* monoclinic NaCuMgS$_{2}$ in P2/c: r2SCAN shifted to the HSE06 gap refractive index at long wavelengths 2.08, electronic permittivity 4.34, refractive index at 589 nm 2.17, birefringence at long wavelengths 0.064, birefringence at 589 nm 0.084, Abbe number 17
* cubic Rb$_{4}$Pa$_{3}$NpO$_{12}$ in Im$\bar{3}$m: r2SCAN shifted to the HSE06 gap refractive index at long wavelengths 1.95, electronic permittivity 3.80, refractive index at 589 nm 1.99, Abbe number 36, onset of direct absorption at 1 per μm 4.47 eV, calculated onset above band gap 1.15 eV
* rhombohedral Fr$_{6}$SnCl$_{8}$ in R$\bar{3}$: r2SCAN+rVV10 shifted to the HSE06 gap refractive index at long wavelengths 1.74, electronic permittivity 3.02, refractive index at 589 nm 1.77, birefringence at long wavelengths 0.002, birefringence at 589 nm 0.003, Abbe number 28
* orthorhombic NaAgSe in Pnma: r2SCAN shifted to the HSE06 gap refractive index at long wavelengths 2.70, electronic permittivity 7.28, refractive index at 589 nm 2.76, birefringence at long wavelengths 0.064, birefringence at 589 nm 0.329, onset of direct absorption at 1 per μm 0.90 eV
* yavapaiite-type BaHf(PO$_{4}$)$_{2}$: r2SCAN shifted to the HSE06 gap refractive index at long wavelengths 1.66, electronic permittivity 2.76, refractive index at 589 nm 1.68, birefringence at long wavelengths 0.036, birefringence at 589 nm 0.037, Abbe number 63
* orthorhombic Rb$_{2}$Np$_{2}$O$_{7}$ in Imma: r2SCAN shifted to the HSE06 gap refractive index at long wavelengths 1.99, electronic permittivity 3.95, refractive index at 589 nm 2.05, birefringence at long wavelengths 0.036, birefringence at 589 nm 0.035, Abbe number 23
* hexagonal Gd$_{3}$AlVS$_{7}$ in P6$_{3}$: r2SCAN shifted to the HSE06 gap refractive index at long wavelengths 2.50, electronic permittivity 6.27, refractive index at 589 nm 2.66, birefringence at long wavelengths 0.026, birefringence at 589 nm 0.050, onset of direct absorption at 1 per μm 2.58 eV
* CH3Cl in Cmc21: r2SCAN+rVV10 shifted to the HSE06 gap refractive index at long wavelengths 1.59, electronic permittivity 2.54, refractive index at 589 nm 1.61, birefringence at long wavelengths 0.089, birefringence at 589 nm 0.094, Abbe number 63
* triclinic C$_{4}$H$_{22}$Cl$_{3}$O$_{10}$Pr in P$\bar{1}$: r2SCAN+rVV10 shifted to the HSE06 gap refractive index at long wavelengths 1.59, electronic permittivity 2.54, refractive index at 589 nm 1.61, birefringence at long wavelengths 0.019, birefringence at 589 nm 0.019, Abbe number 62
* rhombohedral InTi$_{2}$(PO$_{4}$)$_{3}$ in R$\bar{3}$c: r2SCAN+U shifted to the HSE06 gap refractive index at long wavelengths 1.97, electronic permittivity 3.86, refractive index at 589 nm 2.07, birefringence at long wavelengths 0.100, birefringence at 589 nm 0.162, Abbe number 9.5
* rhombohedral TlInBrCl in R3m: r2SCAN+rVV10 shifted to the HSE06 gap refractive index at long wavelengths 2.29, electronic permittivity 5.25, refractive index at 589 nm 2.50, birefringence at long wavelengths 0.133, birefringence at 589 nm 0.197, onset of direct absorption at 1 per μm 2.44 eV
* monoclinic MgNi(TeO$_{3}$)$_{2}$ in C2/c: r2SCAN+U shifted to the HSE06 gap refractive index at long wavelengths 2.15, electronic permittivity 4.63, refractive index at 589 nm 2.22, birefringence at long wavelengths 0.126, birefringence at 589 nm 0.140, Abbe number 22
* Nd2V2O4(SeO3)4·H2O in C2/c: r2SCAN shifted to the HSE06 gap refractive index at long wavelengths 1.95, electronic permittivity 3.81, refractive index at 589 nm 2.00, birefringence at long wavelengths 0.034, birefringence at 589 nm 0.046, Abbe number 25
* rhombohedral BiGa$_{3}$(BO$_{3}$)$_{4}$ in R32: r2SCAN shifted to the HSE06 gap refractive index at long wavelengths 1.89, electronic permittivity 3.58, refractive index at 589 nm 1.92, birefringence at long wavelengths 0.074, birefringence at 589 nm 0.079, Abbe number 43
* trigonal TlGaSiF$_{6}$ in P3m1: r2SCAN shifted to the HSE06 gap with spin–orbit coupling refractive index at long wavelengths 1.67, electronic permittivity 2.79, refractive index at 589 nm 1.70, birefringence at long wavelengths 0.016, birefringence at 589 nm 0.016, Abbe number 32
* monoclinic Lu$_{2}$MoO$_{6}$ in C2/c: r2SCAN shifted to the HSE06 gap refractive index at long wavelengths 2.17, electronic permittivity 4.72, refractive index at 589 nm 2.24, birefringence at long wavelengths 0.111, birefringence at 589 nm 0.127, Abbe number 24
* monoclinic Co(BF$_{4}$)$_{2}$ in C2/c: r2SCAN+U+rVV10 shifted to the HSE06 gap refractive index at long wavelengths 1.40, electronic permittivity 1.95, refractive index at 589 nm 1.40, birefringence at long wavelengths 0.019, birefringence at 589 nm 0.020, Abbe number 110
* monoclinic K$_{3}$TlCl$_{6}$ in P2$_{1}$/c: r2SCAN+rVV10 shifted to the HSE06 gap refractive index at long wavelengths 1.71, electronic permittivity 2.92, refractive index at 589 nm 1.75, birefringence at long wavelengths 0.002, birefringence at 589 nm 0.003, Abbe number 24
* triclinic Y$_{2}$Cr$_{3}$O$_{12}$ in P$\bar{1}$: r2SCAN shifted to the HSE06 gap refractive index at long wavelengths 2.22, electronic permittivity 4.91, refractive index at 589 nm 2.33, birefringence at long wavelengths 0.051, birefringence at 589 nm 0.050, Abbe number 14
* Ge3SiO8 in P3221: r2SCAN shifted to the HSE06 gap refractive index at long wavelengths 1.64, electronic permittivity 2.68, refractive index at 589 nm 1.65, birefringence at long wavelengths 0.013, birefringence at 589 nm 0.014, Abbe number 60
* monoclinic Ca$_{2}$ZnF$_{6}$ in P2$_{1}$/c: r2SCAN shifted to the HSE06 gap refractive index at long wavelengths 1.45, electronic permittivity 2.09, refractive index at 589 nm 1.45, birefringence at long wavelengths 0.017, birefringence at 589 nm 0.017, Abbe number 100
* triclinic C$_{19}$H$_{15}$N$_{2}$P in P$\bar{1}$: r2SCAN+rVV10 shifted to the HSE06 gap refractive index at long wavelengths 1.84, electronic permittivity 3.39, refractive index at 589 nm 1.91, birefringence at long wavelengths 0.177, birefringence at 589 nm 0.199, Abbe number 17
* monoclinic Na$_{3}$GeSe$_{3}$ in P2$_{1}$/c: r2SCAN+rVV10 shifted to the HSE06 gap refractive index at long wavelengths 2.23, electronic permittivity 4.99, refractive index at 589 nm 2.39, birefringence at long wavelengths 0.102, birefringence at 589 nm 0.078, Abbe number 9.0
* triclinic Zr(NH$_{3}$)F$_{4}$ in P$\bar{1}$: r2SCAN+rVV10 shifted to the HSE06 gap refractive index at long wavelengths 1.58, electronic permittivity 2.51, refractive index at 589 nm 1.60, birefringence at long wavelengths 0.049, birefringence at 589 nm 0.052, Abbe number 71
* RbCmCl4 in P-1: r2SCAN+rVV10 shifted to the HSE06 gap refractive index at long wavelengths 1.73, electronic permittivity 2.99, refractive index at 589 nm 1.75, birefringence at long wavelengths 0.034, birefringence at 589 nm 0.036, Abbe number 49
* monoclinic SrAgScS$_{3}$ in P2$_{1}$/m: r2SCAN shifted to the HSE06 gap refractive index at long wavelengths 2.50, electronic permittivity 6.26, refractive index at 589 nm 2.71, birefringence at long wavelengths 0.063, birefringence at 589 nm 0.108, onset of direct absorption at 1 per μm 2.44 eV
* CaAgSbTe3 in P21/m: r2SCAN+rVV10 shifted to the HSE06 gap refractive index at long wavelengths 3.81, electronic permittivity 14.5, refractive index at 589 nm 4.94, birefringence at long wavelengths 0.228, birefringence at 589 nm 1.039, onset of direct absorption at 1 per μm 1.45 eV
* K2LiNpSe4 in P2/m: r2SCAN+rVV10 shifted to the HSE06 gap refractive index at long wavelengths 2.67, electronic permittivity 7.15, refractive index at 589 nm 2.53, birefringence at long wavelengths 0.565, birefringence at 589 nm 0.539, onset of direct absorption at 1 per μm 1.14 eV
* triclinic Bi$_{17}$W$_{3}$O$_{33}$ in P1: r2SCAN+U shifted to the HSE06 gap refractive index at long wavelengths 2.57, electronic permittivity 6.63, refractive index at 589 nm 2.54, birefringence at long wavelengths 0.239, birefringence at 589 nm 0.348, onset of direct absorption at 1 per μm 1.54 eV
* tetragonal Rb$_{2}$Pd$_{4}$U$_{6}$S$_{17}$ in P4/mnc: r2SCAN shifted to the HSE06 gap refractive index at long wavelengths 2.76, electronic permittivity 7.64, refractive index at 589 nm 3.55, birefringence at long wavelengths 0.089, birefringence at 589 nm 0.389, onset of direct absorption at 1 per μm 1.80 eV
* C12H9AuCl3N3 in P-1: r2SCAN+rVV10 shifted to the HSE06 gap refractive index at long wavelengths 1.94, electronic permittivity 3.77, refractive index at 589 nm 2.03, birefringence at long wavelengths 0.312, birefringence at 589 nm 0.351, onset of direct absorption at 1 per μm 2.51 eV
* Ca2ScWO6 in C2/m: r2SCAN+U shifted to the HSE06 gap refractive index at long wavelengths 2.18, electronic permittivity 4.75, refractive index at 589 nm 2.29, birefringence at long wavelengths 0.037, birefringence at 589 nm 0.086, onset of direct absorption at 1 per μm 2.43 eV